First-principles data

With r2SCAN+rVV10, we obtain for KGaF3 (R-3m) a unit-cell volume (hexagonal axes, 30 atoms) of 478.5 Å³ and a volume per atom of 15.95 Å³.
Calculations on MnNb₅Ge₂ (No. 115) with r²SCAN (remark: doubtful: a missing or small moment may come from starting with too little spin, or none) yield a cell volume of 128.5 Å³, a number of atoms in the cell of 8 and a volume per atom of 16.06 Å³.
Calculations on Ti₄GeN₂ (No. 63) with r²SCAN yield a cell volume (Z = 4) of 344.7 Å³.
With r2SCAN+rVV10, we obtain for PbSi6C3 (R3m) a unit cell volume (hexagonal axes) of 445.6 Å³ and a number of formula units Z of 3.
With r²SCAN, we obtain for Ta₉Fe₁₁Sb₁₀ (No. 115) a volume of the conventional unit cell of 514.5 Å³ and a number of atoms in the cell of 30.
Calculations on Au₂AgIn (No. 156) with GGA-PBEsol yield a unit-cell volume of 72.91 Å³ and a number of atoms in the cell of 4.
With LDA, we obtain for GaGe₃ (No. 225) a volume of the conventional unit cell (16 atoms) of 285.5 Å³ and a volume per atom of 17.84 Å³.
Calculations on SrTiPd₂Al (No. 119) with GGA-PBEsol yield a volume of the conventional unit cell of 199.6 Å³, a number of formula units Z of 2 and a volume per atom of 19.96 Å³.
With r²SCAN, we obtain for CuPdSbS₃ (No. 19) a conventional cell volume (24 atoms) of 481.7 Å³.
Calculations on Ni4O5 (Cmcm) with r²SCAN yield a cell volume V of 319.3 Å³ and a number of formula units Z of 4.
Calculations on PbPtO₄ (No. 10) with MACE-MPA-0 (machine-learned potential) yield a cell volume of 79.10 Å³ and a number of formula units Z of 1.
With r2SCAN+rVV10, we obtain for Cs₃Ag₂CaCl₉ (No. 164) a volume of the conventional unit cell of 420.6 Å³ and a number of formula units Z of 1.
Calculations on KLaSn2O6 (P4/mmm) with MACE-MPA-0 (machine-learned potential) yield a conventional cell volume of 138.2 Å³ and a number of atoms in the cell of 10.
With HSE, we obtain for 2H-BaMnO3 (P63/mmc) a cell volume (10 atoms) of 136.8 Å³ and a volume per atom of 13.68 Å³.
With AM05, we obtain for NaCl-type tin monoselenide a volume of the conventional unit cell (Z = 4) of 210.9 Å³.
Calculations on LiAsN₂ (No. 122) with HSE yield a unit cell volume of 172.5 Å³ and a number of formula units Z of 4.
With PET-OMat-S (machine-learned potential), we obtain for rutile germania (No. 136) a unit cell volume of 58.55 Å³ and a number of formula units Z of 2.
Calculations on TiNbN2 (R-3m) with MACE-MPA-0 (machine-learned potential) yield a unit cell volume (hexagonal axes) of 122.5 Å³, a number of formula units Z of 3 and a volume per atom of 10.21 Å³.
With r²SCAN, we obtain for Cd₂ZnBeTe₄ (No. 82) a cell volume of 478.2 Å³ and a number of atoms in the cell of 16.
With GGA-PBE, we obtain for Ti4SiC3 (P63/mmc) a unit-cell volume of 185.9 Å³ and a number of atoms in the cell of 16.
With GGA-PBEsol, we obtain for Ag2ZnSiS2Se2 (C2) a cell volume of 347.1 Å³ and a number of formula units Z of 2.
With r²SCAN, we obtain for germanium arsenide (No. 166) a cell volume (hexagonal axes) of 544.3 Å³, a number of atoms in the cell of 24 and a volume per atom of 22.68 Å³.
With r²SCAN, we obtain for Ag2WMoO6 (Fm-3m) a cell volume V of 472.4 Å³ and a number of atoms in the cell of 40.
With AM05, we obtain for Hf₅BN₄ (No. 87) a conventional cell volume of 234.2 Å³ and a number of formula units Z of 2.